{"compound": "Sc4Pt2Ag", "space_group": "R-3m", "method": "r2SCAN", "η_Q(Ag)": 0.00}
{"compound": "tetragonal HfCrIr2", "space_group": "P4/mmm, #123", "method": "r2SCAN", "η_Q(Hf)": 0.00, "electric field gradient V_zz at Cr [×10²¹ V/m²]": -1.59, "η_Q(Cr)": 0.00}
{"compound": "Sr2NiO4", "space_group": "Fd-3m", "method": "r2SCAN+U", "η_Q(O)": 0.00, "magnitude of the O quadrupole coupling constant [MHz]": 3.07, "maximum oxygen nuclear quadrupole resonance (NQR) frequency [MHz]": 0.920}
{"compound": "orthorhombic Hf2Ir3Al9", "space_group": "Cmcm, #63", "method": "r2SCAN", "η_Q(Hf)": 0.24}
{"compound": "tetragonal RhIr2InB", "space_group": "P4/mmm, #123", "method": "r2SCAN", "η_Q(B)": 0.00}
{"compound": "rhombohedral Na3Li3MgI8", "space_group": "R-3m, #166", "method": "r2SCAN+rVV10", "η_Q(Mg)": 0.00, "magnitude of the Mg quadrupole coupling constant [MHz]": 0.387, "maximum magnesium nuclear quadrupole resonance (NQR) frequency [MHz]": 0.116}
{"compound": "Fr2OsO2F4", "space_group": "C2/m", "method": "r2SCAN", "η_Q(Fr)": 0.97, "electric field gradient V_zz at O [×10²¹ V/m²]": -7.38, "η_Q(O)": 0.03, "magnitude of the O quadrupole coupling constant [MHz]": 4.57, "maximum oxygen nuclear quadrupole resonance (NQR) frequency [MHz]": 1.37}
{"compound": "tetragonal HfZr2Au", "space_group": "P4/mmm, #123", "method": "r2SCAN", "η_Q(Hf)": 0.00, "electric field gradient V_zz at Zr [×10²¹ V/m²]": 0.27, "η_Q(Zr)": 0.00}
{"compound": "sulvanite-type Cu3VSe4", "method": "r2SCAN", "η_Q(Se)": 0.00}